DFT results

When In2Ga4AlN7 (space group Imm2) is calculated with PET-OMAD-S+D3(BJ) (machine-learned potential), the lowest ω_opt(Γ) (< 0 if imaginary) is 70.78 cm^-1.

When wurtzite AlAs (space group P63mc) (at 2 GPa) is calculated with r²SCAN, the lowest ω_opt(Γ) (< 0 if imaginary) is 74.02 cm^-1, the Tr(κL)/3 at room temperature is 90.49 W/(m·K), the basal-plane (⊥ c) lattice thermal conductivity at room temperature is 91.08 W/(m·K), the c-axis phonon thermal conductivity κph at room temperature is 89.31 W/(m·K) and the mean phonon thermal conductivity κph at room temperature, excluding phonon-isotope scattering is 90.49 W/(m·K). Measurements on AlAs (F-43m) at ambient pressure find a thermal conductivity of 84 W/(m K) (bulk, approximate value). Measurements on AlAs (sphalerite, F-43m) at ambient pressure find a thermal conductivity of 84 W/(m K) (300 K).